SrAl2S4 (I422) was studied in r2SCAN meta-GGA, where its bulk over shear modulus equals 1.57, its longitudinal sound speed equals 5.22 km/s, its transverse sound speed equals 3.06 km/s, its mean sound speed equals 3.39 km/s, its Debye temperature equals 352 K and its minimum lattice thermal conductivity equals 0.77 W/(m K).